Simulation summary

Crystal & Symmetry & Method & Remark & Result \\
\hline
Cl6 Li1 Np1 Pb1 & P-31c, #163 & HSE06 & - & calculated minimum direct band gap 3.67 eV \\
O9 S2 Tl1 V1 & P212121, #19 & r2SCAN & - & shear modulus 17.5 GPa; Young's modulus E 44.3 GPa; Poisson coefficient 0.27; mass per unit volume 4.15 g cm⁻³; bulk modulus of elasticity 27.0 GPa; elastic anisotropy (universal index) 1.9 \\
amorphous In91W9 oxide & - & r2SCAN & a learned potential made the glass & εs 17.464 \\
Ni12 Sn3 Zn1 & P4/mmm, #123 & r2SCAN & - & total magnetic moment per atom 0.1 Bohr magnetons per atom \\
Al1 Mn4 Nb1 & F-43m, #216 & r2SCAN & metallic, and in good metals electrons carry most of the heat & Pugh ratio (K/G) 1.38; longitudinal sound velocity 5.69 km/s; transverse speed of sound 3.46 km/s; mean sound speed 3.82 km/s; Debye temperature TD 479 K; κ_min 1.2 W/(m·K) \\
CrPt6P & P4/mmm & MACE-MPA-0 (machine-learned potential) & without LO-TO splitting & maximum zone-center phonon frequency (no LO-TO splitting) 208 1/cm \\
Ba1 Mn1 O1 S1 & P21/m, #11 & PET-OMat-S (machine-learned potential) & - & Debye temperature ΘD from the average sound velocity 296.8 K \\
trigonal MgAl2C2(10-11) on top of cubic Si(111), coincidence cell 2 & - & r2SCAN+rVV10 with HSE06 band edges & - & VBO (MgAl2C2 − Si) -0.907 eV; CBO (MgAl2C2 − Si) 0.503 eV \\